Simulation summary

crystal, space group, functional, imaginary part of the refractive index at 193 nm
B2 PtAl, "Pm-3m, cubic", DFT-r2SCAN, 1.518
C6H12N2Te4, "P-1, triclinic", rVV10, 1.317